First-principles data

When C6H4BrNO (space group P2_1) is calculated with rVV10 (remark: doubtful: it relaxed to a cell whose proportions differ from the given one's by over 8%), the calculated direct gap Eg,dir is 0.614 eV.
When the magnesium lead tin sulfide MgPb2Sn2S5 (space group Imm2) is calculated with M06-SX, the calculated direct gap Eg,dir is 0.811 eV.
When Ca2Cu4SeS3 (space group Cm) is calculated with HISS, the calculated direct gap Eg,dir is 2.771 eV.
We ran HSE on Al4BNAs4 (space group R3m) (on the lattice of Al4BNP4) and found that its calculated direct gap Eg,dir is 0.429 eV.
We ran GGA-PBEsol on the magnesium mercury zinc sulfide MgHgZnS3 (space group P3m1) and found that its calculated direct gap Eg,dir is 0.821 eV.
When F (space group I4/m) (at 4 GPa) is calculated with DSH, the calculated direct gap Eg,dir is 12.27 eV.
We ran HSE on Sr2CaBN3 (space group P4/mmm) and found that its calculated direct gap Eg,dir is 1.734 eV.
When the strontium oxide SrO3 (space group Aea2) is calculated with HSE, the calculated direct gap Eg,dir is 4.516 eV.